Simulation summary

dysprosium oxysulfide [P-3m1], n-type conduction by HSE06 hybrid DFT -> highest power factor over relaxation time (300 K) 6.6 ×10¹⁰ W/(m K² s), highest power factor over relaxation time (600 K) 22 ×10¹⁰ W/(m K² s), highest power factor over relaxation time (900 K) 42 ×10¹⁰ W/(m K² s)
Ni(NO₃)₂·2H₂O [P2₁/c] by r2SCAN+U+rVV10 -> bulk modulus 33 GPa